First-principles data

compound & space group & theory & result \\
\hline
Hf3InP & Cmcm & DFT (PBEsol) & conventional cell volume 404.8 Å³; number of formula units Z 4 \\
SrZr4CN4 & R-3m & DFT (r2SCAN) & conventional cell volume (hexagonal axes) 396.3 Å³; number of formula units Z 3 \\
Rh2CuTl2Sn & Cmmm & DFT (r2SCAN) & conventional cell volume (12 atoms) 238.8 Å³ \\
CuNbMo2S6 & Pnma & r²SCAN+rVV10 & conventional cell volume (Z = 4) 702.8 Å³ \\
LiBaP & P-62m & DFT (PBEsol) & conventional cell volume (Z = 3) 223.4 Å³ \\
Ti4VMoC3N3 & P6_3/mmc & DFT (r2SCAN) & conventional cell volume (48 atoms) 463.7 Å³; volume per atom 9.660 Å³ \\
ZnInF5·7H2O & P-1 & r²SCAN+rVV10 & conventional cell volume (56 atoms) 496.7 Å³ \\
Sn5Si3C4Ge4 & Cm & PET-MAD-S 1.6 (machine-learned potential) & conventional cell volume 607.2 Å³; number of atoms in the cell 32 \\
Y3C5 & P4/mmm & DFT (r2SCAN) & conventional cell volume (Z = 1) 119.7 Å³; volume per atom 14.96 Å³ \\
AgMgGaTe3 & C222_1 & r²SCAN+rVV10 & conventional cell volume (24 atoms) 749.3 Å³ \\
Cs2AuBi & Cmcm & MACE-MPA-0 (machine-learned potential) & conventional cell volume 733.2 Å³; number of formula units Z 4; volume per atom 45.83 Å³ \\
Li2AuSn & F-43m & PET-OMAD-S (machine-learned potential) & conventional cell volume 266.1 Å³; number of atoms in the cell 16; volume per atom 16.63 Å³ \\
Al4PSb3 & Cmmm & DFT (PBEsol) & conventional cell volume 320.4 Å³; number of formula units Z 2 \\
Zr3As & Pnma & DFT (r2SCAN) & conventional cell volume (16 atoms) 335.0 Å³ \\
Cd5HgS6 & Pm & rev-vdW-DF2 & conventional cell volume (Z = 1) 313.0 Å³ \\
MgZn3S2Se2 & Cmm2 & DFT (PBEsol) & conventional cell volume 345.8 Å³; number of formula units Z 2 \\
IrMo3Te5 & P-1 & DFT (r2SCAN) & conventional cell volume 1523 Å³; number of atoms in the cell 54 \\
Na5AuO4 & C2/m & DFT (r2SCAN) & conventional cell volume 290.8 Å³; number of atoms in the cell 20 \\
TaZr2NbN4 & P-6m2 & DFT (PBEsol) & conventional cell volume 88.31 Å³; number of formula units Z 1 \\
BaBiS2F & P4/nmm & r²SCAN+rVV10 & conventional cell volume 244.5 Å³; number of atoms in the cell 10 \\
AgAl7 & Cmmm & DFT (LDA) & conventional cell volume 254.4 Å³; number of atoms in the cell 16; volume per atom 15.90 Å³ \\
GaBiSe & P2_1/m & rVV10 & conventional cell volume (Z = 2) 183.3 Å³; volume per atom 30.56 Å³ \\
Sr5Mg4In4 & I4/m & DFT (r2SCAN) & conventional cell volume 839.0 Å³; number of formula units Z 2; volume per atom 32.27 Å³ \\
LaY2GaO6 & P3m1 & DFT (PBEsol) & conventional cell volume (Z = 1) 130.6 Å³ \\
Mn2IrBe3 & P63/mmc & DFT (r2SCAN) & conventional cell volume (Z = 2) 134.6 Å³ \\
Sr2SeBr2 & C2/m & PET-MAD-S 1.6+D3(BJ) (machine-learned potential) & conventional cell volume 338.7 Å³; number of atoms in the cell 10; volume per atom 33.87 Å³ \\
Y2InGe2 & P4/mbm & DFT (r2SCAN) & conventional cell volume 228.1 Å³; number of atoms in the cell 10 \\
TaVS & P2_1/c & DFT (r2SCAN) & conventional cell volume 175.7 Å³; number of formula units Z 4 \\
Hg3WN4 & I-42m & DFT (r2SCAN) & conventional cell volume (16 atoms) 256.4 Å³ \\
Sr4GeTe2 & I-42d & r²SCAN+rVV10 & conventional cell volume (28 atoms) 948.9 Å³ \\
Zr3NbN4 & I4/mmm & DFT (PBE) & conventional cell volume 377.4 Å³; number of atoms in the cell 32; volume per atom 11.79 Å³ \\
RbMoO3F & P2 & DFT (r2SCAN) & conventional cell volume (Z = 2) 206.6 Å³ \\